| compound | symmetry | method | remark | result |
|---|---|---|---|---|
| WCuAl2 intermetallic | I4/mmm | HSE06 hybrid DFT | - | cell volume V (Z = 2) 114.2 Å³ |
| hR24-tungsten triboride | - | DFT (PBEsol) | - | cell volume V (hexagonal axes) 217.9 Å³; number of formula units Z 6 |
| strontium iridium iron boride (SrIrFeB2) | I-4m2 | HSE06 hybrid DFT | doubtful | cell volume V 158.3 Å³; number of atoms in the cell 10 |
| magnesium tungsten oxide (Mg2W3O8) | P63mc | r2SCAN meta-GGA | - | cell volume V 286.5 Å³; number of formula units Z 2; volume per atom 11.02 Å³ |
| chalcopyrite zinc germanium arsenide | - | HSE06 hybrid DFT | - | cell volume V 364.3 Å³; number of atoms in the cell 16 |
| cesium copper chromium selenide (Cs2CuCrSe4) | Fddd | r2SCAN+rVV10 | - | cell volume V 1997 Å³; number of atoms in the cell 64 |
| BaSr2CaTe4 | P2/m | DFT (PBEsol) | - | cell volume V 290.8 Å³; number of atoms in the cell 8; volume per atom 36.36 Å³ |
| WSeO6 | Pmma | DFT (PBE) | - | cell volume V (Z = 2) 232.2 Å³ |
| Ti2MnF9 | P-3m1 | CHGNet 0.3.0 (machine-learned potential) | - | cell volume V 191.4 Å³; number of atoms in the cell 12 |
| sodium platinum hydride (Na2PtH2) | I4/mmm | r2SCAN meta-GGA | - | cell volume V (10 atoms) 141.8 Å³; volume per atom 14.18 Å³ |
| cesium potassium mercury antimonide (Cs2K2HgSb2) | R-3m | DFT (PBEsol) | - | cell volume V (hexagonal axes) 1017 Å³; number of formula units Z 3 |
| Sc2O2Se | I4/mmm | MACE-MPA-0 (machine-learned potential) | - | cell volume V (10 atoms) 149.0 Å³; volume per atom 14.90 Å³ |
| RbSbO2 | C2/c | DFT (PBEsol) | - | cell volume V 331.5 Å³; number of atoms in the cell 16 |
| strontium chromium oxide (Sr4Cr2O7) | Cmce | PBE+U | - | cell volume V 769.6 Å³; number of atoms in the cell 52 |
| Li2NiAsH | P4/mmm | r2SCAN meta-GGA | - | cell volume V 50.95 Å³; number of atoms in the cell 5; volume per atom 10.19 Å³ |
| indium carbide (In2C3) | C2/m | DFT (PBEsol) | - | cell volume V (Z = 2) 155.1 Å³ |
| CaZnPb intermetallic | P63mc | DFT (PBEsol) | - | cell volume V 144.6 Å³; number of formula units Z 2; volume per atom 24.10 Å³ |
| YZrPb intermetallic | P4/nmm | PET-MAD-S 1.6 (machine-learned potential) | - | cell volume V (6 atoms) 162.7 Å³ |
| HgSbP | P3m1 | rev-vdW-DF2 | - | cell volume V 74.88 Å³; number of atoms in the cell 3 |
| ScZnGaIn intermetallic | Pmmm | r2SCAN meta-GGA | - | cell volume V 73.59 Å³; number of formula units Z 1 |
| BaRuGa3 intermetallic | Pm-3m | r2SCAN meta-GGA | - | cell volume V 113.0 Å³; number of atoms in the cell 5 |
| Rb2MoOCl5 | I4mm | DFT (PBEsol) | - | cell volume V (Z = 2) 478.0 Å³ |
| Ir8FeCo | Cmmm | r2SCAN meta-GGA | - | cell volume V (Z = 2) 276.4 Å³ |
| hafnium tantalum carbide (Hf2TaC3) | I4/mmm | SevenNet-0 (machine-learned potential) | - | cell volume V 144.3 Å³; number of atoms in the cell 12 |